{"compound": "Cr6N", "space_group": "P-31m", "system": "on the lattice of Cr6O", "method": "PBEsol+DMFT", "linear specific heat coefficient γ [mJ/(mol K²)]": 26.110}
{"compound": "NbNiAs", "space_group": "Pnma", "method": "PBEsol+DMFT", "linear specific heat coefficient γ [mJ/(mol K²)]": 1.026}